DFT results

Crystal; Space group; Functional; Result; measured
YFe6Ga6; Immm; r²SCAN; "energy above hull 0.0 meV/atom; cohesive energy 4.06 eV/atom; states at Fermi level 0.42 per eV per atom; unenhanced Sommerfeld coefficient 12.9 mJ/(mol K²); density 7.57 g/cm³"; -
Sr2PdPt4In3; P-4m2; r²SCAN; "energy above hull 84 meV/atom; cohesive energy 4.49 eV/atom; states at Fermi level 0.51 per eV per atom; unenhanced Sommerfeld coefficient 12.1 mJ/(mol K²); density 10.65 g/cm³; formation energy with spin-orbit coupling -0.694 eV/atom"; -
As1 Mg1 Pd3; C2/m, monoclinic; r²SCAN; "energy above hull 28 meV/atom; cohesive energy 3.91 eV/atom; states at Fermi level 0.38 per eV per atom; unenhanced Sommerfeld coefficient 4.45 mJ/(mol K²); density 8.90 g/cm³"; -
Cr4PuSe8; R-3m; r²SCAN; "energy above hull 37 meV/atom; cohesive energy 3.86 eV/atom; states at Fermi level 0.66 per eV per atom; unenhanced Sommerfeld coefficient 20.4 mJ/(mol K²); density 5.99 g/cm³; formation energy with spin-orbit coupling -0.987 eV/atom"; -
Cr1 Ni1 Sb2; P3̄m1, trigonal; r²SCAN; "energy above hull 44 meV/atom; cohesive energy 3.46 eV/atom; states at Fermi level 0.45 per eV per atom; unenhanced Sommerfeld coefficient 4.20 mJ/(mol K²); density 7.65 g/cm³; formation energy with spin-orbit coupling -0.154 eV/atom"; -
Au1 C2 Nb4; Cmcm, orthorhombic; r²SCAN; "energy above hull 31 meV/atom; cohesive energy 6.83 eV/atom; states at Fermi level 0.41 per eV per atom; unenhanced Sommerfeld coefficient 6.79 mJ/(mol K²); density 9.70 g/cm³; formation energy with spin-orbit coupling -0.506 eV/atom"; -
Cu1 Ir1 Ni2; Cmmm, orthorhombic; r²SCAN; "energy above hull 43 meV/atom; cohesive energy 5.05 eV/atom; states at Fermi level 0.97 per eV per atom; unenhanced Sommerfeld coefficient 9.12 mJ/(mol K²); density 13.11 g/cm³; formation energy with spin-orbit coupling 0.022 eV/atom"; -
Sr2Ga3Ge; Fmmm; r²SCAN; "energy above hull 0.0 meV/atom; cohesive energy 3.31 eV/atom; states at Fermi level 0.22 per eV per atom; unenhanced Sommerfeld coefficient 3.12 mJ/(mol K²); density 5.02 g/cm³"; -
Pd1 Si3 Y4; Pmm2, orthorhombic; r²SCAN; "energy above hull 29 meV/atom; cohesive energy 5.20 eV/atom; states at Fermi level 0.52 per eV per atom; unenhanced Sommerfeld coefficient 9.76 mJ/(mol K²); density 5.10 g/cm³"; -
B4 Co2 Rh2 Y1; P4₂mc, tetragonal; r²SCAN; "energy above hull 81 meV/atom; cohesive energy 5.96 eV/atom; states at Fermi level 0.29 per eV per atom; unenhanced Sommerfeld coefficient 6.21 mJ/(mol K²); density 7.83 g/cm³"; -
Pd1 Pt2 Ti1; P4/mmm, tetragonal; r²SCAN; "energy above hull 5 meV/atom; cohesive energy 5.89 eV/atom; states at Fermi level 0.22 per eV per atom; unenhanced Sommerfeld coefficient 2.04 mJ/(mol K²); density 15.12 g/cm³; formation energy with spin-orbit coupling -0.838 eV/atom"; -
Ba1 Mg11 Zn1; C2/m, monoclinic; r²SCAN; "energy above hull 19 meV/atom; cohesive energy 1.78 eV/atom; states at Fermi level 0.37 per eV per atom; unenhanced Sommerfeld coefficient 11.3 mJ/(mol K²); density 2.46 g/cm³"; -
B2 Cu1 Ti2; Cmmm, orthorhombic; r²SCAN; "energy above hull 25 meV/atom; cohesive energy 5.84 eV/atom; states at Fermi level 0.36 per eV per atom; unenhanced Sommerfeld coefficient 4.20 mJ/(mol K²); density 5.58 g/cm³"; -
Ge2 La1 Mg2; I4/mmm, tetragonal; r²SCAN; "energy above hull 18 meV/atom; cohesive energy 3.65 eV/atom; states at Fermi level 0.44 per eV per atom; unenhanced Sommerfeld coefficient 5.25 mJ/(mol K²); density 4.93 g/cm³"; -
B2 Ru3 Sm1; P6/mmm, hexagonal; r²SCAN; "energy above hull 22 meV/atom; states at Fermi level 0.60 per eV per atom; unenhanced Sommerfeld coefficient 8.40 mJ/(mol K²); density 9.93 g/cm³"; -
Ca3ZrNb2N6; C2/m; r²SCAN; "energy above hull 23 meV/atom; cohesive energy 5.96 eV/atom; states at Fermi level 0.31 per eV per atom; unenhanced Sommerfeld coefficient 8.6 mJ/(mol K²); density 5.35 g/cm³"; -
CoNiP2; Pmc21; r²SCAN; "energy above hull 90 meV/atom; cohesive energy 4.47 eV/atom; states at Fermi level 0.47 per eV per atom; unenhanced Sommerfeld coefficient 4.40 mJ/(mol K²); density 6.31 g/cm³"; -
Ga5 Mn1 Ti1; P4/mmm, tetragonal; r²SCAN; "energy above hull 63 meV/atom; cohesive energy 3.40 eV/atom; states at Fermi level 0.39 per eV per atom; unenhanced Sommerfeld coefficient 6.44 mJ/(mol K²); density 6.84 g/cm³"; -
Co1 In1 Nb1 Rh1; F4̄3m, cubic; r²SCAN; "energy above hull 0.0 meV/atom; cohesive energy 5.09 eV/atom; states at Fermi level 0.14 per eV per atom; unenhanced Sommerfeld coefficient 1.28 mJ/(mol K²); density 9.84 g/cm³"; -
Sc3PdGa3; C2/m; r²SCAN; "energy above hull 15 meV/atom; cohesive energy 4.29 eV/atom; states at Fermi level 0.49 per eV per atom; unenhanced Sommerfeld coefficient 7.98 mJ/(mol K²); density 5.63 g/cm³"; -
hexagonal close-packed tin (Sn); -; r²SCAN; "energy above hull 239 meV/atom; cohesive energy 3.02 eV/atom; states at Fermi level 0.49 per eV per atom; unenhanced Sommerfeld coefficient 1.14 mJ/(mol K²); density 7.30 g/cm³; formation energy with spin-orbit coupling 0.245 eV/atom"; "Sn (I41/amd): cohesive energy 3.12 eV per atom (heats of formation); Sn (gray, Fd-3m): formation enthalpy -2.1 kJ/mol, or -0.0218 eV/atom (298 K, relative to white Sn); Sn (phase not stated): Sommerfeld coefficient 1.78 mJ/(mol K²) (extrapolated to 0 K); Sn (white tin, I41/amd): density 7.29 g/cm³ (288 K)"
La5Ru2Pd; I4/mcm; r²SCAN; "energy above hull 44 meV/atom; cohesive energy 4.95 eV/atom; states at Fermi level 0.68 per eV per atom; unenhanced Sommerfeld coefficient 12.88 mJ/(mol K²); density 7.72 g/cm³"; -
NbNi4Zn3; R-3m; r²SCAN; "energy above hull 47 meV/atom; cohesive energy 3.89 eV/atom; states at Fermi level 0.61 per eV per atom; unenhanced Sommerfeld coefficient 11.52 mJ/(mol K²); density 8.83 g/cm³"; -
P1 S1 Sb2 Sr6; P2₁/c, monoclinic; r²SCAN+rVV10; "energy above hull 94 meV/atom; cohesive energy 3.79 eV/atom; states at Fermi level 0.23 per eV per atom; unenhanced Sommerfeld coefficient 5.5 mJ/(mol K²); density 3.93 g/cm³; formation energy with spin-orbit coupling -1.404 eV/atom"; -